DFT results

compound, symmetry, functional, remark, result
GaN2Sc, "R-3m, no. 166", PET-OMat-S (machine-learned potential), -, unit cell volume (hexagonal axes) 256.0 Å³; number of formula units Z 6; volume per atom 10.67 Å³
W3Ni2Al4, C222, EAM (force field), -, volume of the conventional unit cell 288.4 Å³; number of atoms in the cell 18; volume per atom 16.02 Å³
Nb2Si2Ti, "P4/mbm, no. 127", r2SCAN, -, unit-cell volume (Z = 2) 155.3 Å³
In3LiYb2, "P-6m2, no. 187", r2SCAN, -, volume of the conventional unit cell (6 atoms) 151.6 Å³
Cd3Se2Te, "P-3m1, no. 164", PET-OMat-S (machine-learned potential), -, cell volume V (Z = 1) 152.3 Å³
monoclinic aluminium niobate, -, PBEsol, -, unit-cell volume 282.1 Å³; number of formula units Z 4
Al2Ir3Mn, "P4/mmm, no. 123", MACE-MPA-0 (machine-learned potential), not the ground state, unit cell volume (Z = 1) 82.67 Å³
CoLi3MnNiO6, "C2, no. 5", PBE+U, -, conventional cell volume 209.3 Å³; number of formula units Z 2
BiBr3I3Lu, "R3, no. 146", r2SCAN+D4, -, "cell volume V (hexagonal axes, Z = 3) 943.0 Å³"
zinc selenite, "Pbca, no. 61", "MACE-MPA-0 (a learned potential that was trained on PBE), at its own relaxed structure and not DFT's", -, unit cell volume (40 atoms) 573.2 Å³
ScPt4Au, F-43m, SCAN+rVV10, -, volume of the unit cell 393.4 Å³; number of atoms in the cell 24; volume per atom 16.39 Å³
KLi2S4Sb, "I-42m, no. 121", r2SCAN, -, volume of the conventional unit cell (16 atoms) 384.2 Å³; volume per atom 24.01 Å³
Zr3Ti2Co4, C2/m, r2SCAN, -, unit-cell volume (18 atoms) 286.4 Å³
C40 vanadium disilicide, "P6_422, no. 181", revTPSS, -, unit cell volume 111.8 Å³; number of atoms in the cell 9
AuMn2PtSb2, "R3m, no. 160", r2SCAN, -, cell volume V (hexagonal axes) 378.4 Å³; number of atoms in the cell 18
Cu11Rh, "C2/m, no. 12", r2SCAN, -, unit cell volume (Z = 2) 280.3 Å³
cesium tribromide, "R-3m, no. 166", r2SCAN, -, "volume of the conventional unit cell (hexagonal axes, Z = 3) 458.3 Å³"
HgMgSe2, "I-42d, no. 122", AM05, -, conventional cell volume 442.8 Å³; number of formula units Z 4; volume per atom 27.67 Å³
Ag4CoS3, "P2_1/c, no. 14", r2SCAN+rVV10, -, cell volume V 554.2 Å³; number of atoms in the cell 32
Mg5SeS4, C2/m, HSE06+D3, -, unit cell volume 344.6 Å³; number of atoms in the cell 20
cubic palladium diselenide, -, optB88-vdW, -, volume of the unit cell (Z = 4) 247.5 Å³
Cd3InLiMgO6, "C2/c, no. 15", r2SCAN, -, volume of the conventional unit cell 561.1 Å³; number of formula units Z 4; volume per atom 11.69 Å³
BaLaS2F, P4/nmm, HSE06, -, unit cell volume (Z = 2) 260.5 Å³
GaIrRhZn, "F-43m, no. 216", LDA, -, unit cell volume (Z = 4) 209.1 Å³; volume per atom 13.07 Å³
CuF5Ru, "Imm2, no. 44", r2SCAN, -, cell volume (14 atoms) 192.5 Å³
AgAsNP, "P1, no. 1", PBEsol, -, unit cell volume (Z = 4) 268.7 Å³
Cs2ZrI4Cl2, C2/m, r2SCAN+rVV10, -, unit-cell volume (Z = 2) 703.8 Å³; volume per atom 39.10 Å³
Ni3Pd, "I4/mmm, no. 139", MACE-MPA-0 (machine-learned potential), -, unit-cell volume (8 atoms) 96.88 Å³; volume per atom 12.11 Å³
H3NiPr, "Cmcm, no. 63", r2SCAN, -, unit cell volume 216.8 Å³; number of formula units Z 4
Cd2Te5Zn3, "I-4m2, no. 119", revTPSS, -, volume of the conventional unit cell 613.3 Å³; number of formula units Z 2; volume per atom 30.67 Å³
Li2O4PdZn, "P2/m, no. 10", MACE-MPA-0 (machine-learned potential), -, unit-cell volume 78.15 Å³; number of formula units Z 1
O6P2Pd, "Pmna, no. 53", r2SCAN+rVV10, -, conventional cell volume 233.5 Å³; number of atoms in the cell 18; volume per atom 12.97 Å³